Calculated properties

[GGA-PBEsol] SrZrPbO5 (P-1): lowest optical phonon at the zone centre (negative if imaginary) = -46.07 cm⁻¹
[HSE] Hf2PtSi2 (Immm): lowest optical phonon at the zone centre (negative if imaginary) = 106.1 cm⁻¹
[HSE] RbKSb2S4 (C2): lowest optical phonon at the zone centre (negative if imaginary) = 41.97 cm⁻¹
[r²SCAN] Cd2Zn3Se2Te3 (R3m): lowest optical phonon at the zone centre (negative if imaginary) = 22.94 cm⁻¹, mean lattice thermal conductivity at 300 K = 3.365 W/(m K), lattice thermal conductivity across the c axis at 300 K = 3.811 W/(m K), mean lattice thermal conductivity at 300 K with a single isotope of each element = 3.420 W/(m K)
[PET-OMat-S (machine-learned potential)] ZrCoNiZn (F-43m), uniaxially strained by +1% along [111]: lowest optical phonon at the zone centre (negative if imaginary) = 147.9 cm⁻¹
[GGA-PBEsol] B4PAsSb2 (R3m): lowest optical phonon at the zone centre (negative if imaginary) = 78.93 cm⁻¹
[GGA-PBEsol] ordered InP0.2As0.8 (I-4m2), +2.4% biaxial strain in (001), no Poisson relaxation: lowest optical phonon at the zone centre (negative if imaginary) = 43.71 cm⁻¹
[LDA] TaO (R-3m), at 4 GPa: lowest optical phonon at the zone centre (negative if imaginary) = 210.4 cm⁻¹